First-principles data

Ba2CaTi3O9 in P4/mmm was studied in PBEsol, where its cell volume V (15 atoms) equals 181.8 Å³. Within PBEsol, Ba3Mn2S6 in I4/mmm is found to have a unit cell volume (22 atoms) of 529.6 Å³ and a volume per atom of 24.07 Å³. Within LDA, ditungsten nitride in P6_3/mmc is found to have a unit-cell volume (Z = 2) of 70.32 Å³. Within LDA, D022 niobium trialuminide in I4/mmm is found to have a volume of the conventional unit cell of 122.5 Å³, a number of atoms in the cell of 8 and a volume per atom of 15.31 Å³. Nb11WSi11B in Amm2 was studied in r2SCAN, where its cell volume equals 716.2 Å³, its number of atoms in the cell equals 48 and its volume per atom equals 14.92 Å³. Na4HgAs2 in R-3m was studied in PBEsol, where its cell volume V (hexagonal axes, Z = 3) equals 586.2 Å³. Within LDA, SiC7 in P-43m is found to have a cell volume of 53.65 Å³ and a number of formula units Z of 1. Within LDA, GeSe2 in P3121 is found to have a unit cell volume of 225.9 Å³ and a number of formula units Z of 3. Within rVV10, niobium disulfide in R3m is found to have a cell volume (hexagonal axes, 27 atoms) of 535.6 Å³. Within PET-OMat-S (machine-learned potential), MoGe2C3 in P63mc is found to have a unit cell volume (Z = 2) of 150.1 Å³ and a volume per atom of 12.51 Å³. NbAl12 in Im-3 was studied in PBEsol, where its conventional cell volume (Z = 2) equals 441.2 Å³. Within PBEsol, 4H-GeC in P63mc is found to have a cell volume V of 95.00 Å³ and a number of formula units Z of 4. Au3SnSb2 in Fmmm was studied in r2SCAN-L, where its volume of the conventional unit cell equals 571.1 Å³ and its number of formula units Z equals 4. Within LDA, MgZnSSe in Cc is found to have a unit-cell volume of 353.5 Å³ and a number of atoms in the cell of 16. HfNi4B4 in P4_2/nmc was studied in r2SCAN, where its cell volume V equals 167.4 Å³ and its number of formula units Z equals 2. MnIr8 in I4/mmm was studied in HSE06, where its cell volume (Z = 2) equals 252.5 Å³ and its volume per atom equals 14.03 Å³. Within r2SCAN+SOC, TiTaPtAl3 in Amm2 is found to have a unit-cell volume (12 atoms) of 186.7 Å³. Be2ZnAs2 in P-421m was studied in r2SCANh, where its volume of the unit cell equals 157.0 Å³ and its number of formula units Z equals 2. Within PBEsol, NaZrTi4NbSi10As2 in Amm2 is found to have a unit cell volume (38 atoms) of 601.5 Å³. V2O3F in Cmcm was studied in r2SCAN+U, where its unit-cell volume (48 atoms) equals 506.9 Å³. Within r2SCAN, Ca4AgPd3Zn2 in C2 is found to have a unit cell volume of 436.0 Å³, a number of atoms in the cell of 20 and a volume per atom of 21.80 Å³. CdSrPBr in R3m was studied in HSE06, where its cell volume (hexagonal axes, 12 atoms) equals 365.2 Å³. Sc2OsSi2 in Pbam was studied in r2SCAN, where its unit-cell volume equals 165.6 Å³, its number of atoms in the cell equals 10 and its volume per atom equals 16.56 Å³. CaMg4Rh2 in P42/mnm was studied in r2SCAN, where its cell volume (14 atoms) equals 281.1 Å³ and its volume per atom equals 20.08 Å³.